r2SCAN predicts that ScZr2Ni9 (space group P4/mmm) has an absorptive part of the interband relative permittivity at 3 eV of 26 and an absorptive part of the interband relative permittivity at 5 eV of 7.6. HSE06 + SOC gives AlP0.5625Sb0.4375/Al0.5Ga0.5As on GaAs(001) an electron barrier from AlP0.5625Sb0.4375 into Al0.5Ga0.5As of 0.415 eV, a hole barrier from AlP0.5625Sb0.4375 into Al0.5Ga0.5As of 0.307 eV, a computed band gap E_g of AlP0.5625Sb0.4375 of 1.23 eV and a computed band gap E_g of Al0.5Ga0.5As of 1.96 eV. SevenNet-l3i5 (machine-learned potential) predicts that MgTiIrPt (space group I-4m2) has an elastic stiffness constant C44 of 76.42 GPa, a ν_VRH of 0.393, an isotropic aggregate V_P of 4.463 km/s, a transverse acoustic velocity v_T in polycrystalline form of 1.875 km/s and a Debye temperature from elastic constants of 254.1 K. r2SCAN+U gives LaMnO3 (space group C2/c) a principal component of the electric field gradient at the lanthanum site of -10.4 ×10²¹ V/m², an electric field gradient asymmetry η at the lanthanum nucleus of 0.69, an abs(C_Q) for La of 51.6 MHz, a highest ν_NQR(La) of 10.5 MHz, a principal component of the electric field gradient at the manganese site of 0.81 ×10²¹ V/m² and an electric field gradient asymmetry η at the manganese nucleus of 0.98. r2SCAN gives Ti6BSb2 (space group P-62m) a heat of formation of -0.60 eV per atom. r2SCAN predicts that Ti4InBiN2 (space group P-6m2) has an elastic tensor component C11 of 245 GPa, an elastic tensor component C12 of 109 GPa, an elastic tensor component C13 of 74.2 GPa, an elastic tensor component C33 of 229 GPa and an elastic tensor component C44 of 67.7 GPa. r2SCAN+rVV10 predicts that hexagonal WC (10-10)/InSe (0001) (P6_3/mmc) (remark: this method failed a lab check: work of separation) has a separation work of 0.337 J/m^2. r2SCAN predicts that CaNb4O8 (space group Cm) has a mass density of 5.60 g/cm³, an energy above the lowest-energy combination of other phases of -8 meV atom⁻¹, a cohesive energy of the solid of 6.76 eV per atom and an electronic density of states at the Fermi level N(E_F) of 0.23 per eV per atom. r2SCAN+rVV10 gives Hg3Ga2I2 (space group P2/m) a Hg-5d N(E_F) per eV per Hg atom of 0.005, a Ga-4s N(E_F) per eV per Ga atom of 0.056, a Ga-4p N(E_F) per eV per Ga atom of 0.37 and an I-5p N(E_F) per eV per I atom of 0.067. r2SCAN+rVV10 gives CsRbTlBi (space group Imm2) a reflectivity at 450 nm of 34 %, a reflectivity at 550 nm of 30 %, a reflectivity at 633 nm of 27 % and a reflectivity at 650 nm of 27 %. r2SCAN+rVV10 predicts that Ba6Bi2PN (space group P2_1/c) has an average volume per atom of 38.2 Å3/atom. r2SCAN predicts that YbCoSi (space group Pnma) has a highest magnetic moment on any atom of 1.02 μB, a magnetization of 0.00 T, an absolute spin polarisation at the Fermi level of 0.00 % and a min(E_non-FM) − E_FM of -37 meV per magnetic atom.